Simulation summary

| formula | symmetry | functional | remark | result |
|---|---|---|---|---|
| PdZnAl4 | I422 | DFT-PBE | - | conventional cell volume (Z = 2) 195.3 Å³; volume per atom 16.28 Å³ |
| hexagonal Sc3Pd2Al3Ga | P-6 | DFT-r2SCAN | - | conventional cell volume (9 atoms) 159.2 Å³ |
| MnFeCoNi | P3m1 | DFT-r2SCAN | doubtful | conventional cell volume (Z = 1) 47.27 Å³; volume per atom 11.82 Å³ |
| monoclinic NiTe5 | P2/m | SOGGA | - | conventional cell volume (6 atoms) 156.1 Å³ |
| orthorhombic MgPbSeTe | Pmm2 | DFT-PBEsol | - | conventional cell volume 116.7 Å³; number of formula units Z 1; volume per atom 29.17 Å³ |
| monoclinic Sc6SbSe5 | C2/m | DFT-PBEsol | - | conventional cell volume (Z = 2) 491.9 Å³ |
| tetragonal Sc2AlN3 | I4/mmm | PET-MAD-S 1.6 (machine-learned potential) | - | conventional cell volume 124.8 Å³; number of formula units Z 2 |
| NaO | P-6m2 | AM05 | - | conventional cell volume 51.99 Å³; number of atoms in the cell 4 |
| tetragonal Pt2AgIn | P4/mmm | DFT-PBEsol | - | conventional cell volume (4 atoms) 65.77 Å³ |
| TiRuO4 | I41md | DFT-r2SCAN | - | conventional cell volume (Z = 4) 253.0 Å³ |
| tetragonal Zr4NbAl3 | I4/mcm | DFT-r2SCAN | - | conventional cell volume 637.8 Å³; number of formula units Z 4; volume per atom 19.93 Å³ |
| tetragonal Lu3Co14Pd11 | P4/mmm | DFT-PBEsol | - | conventional cell volume (Z = 1) 373.2 Å³ |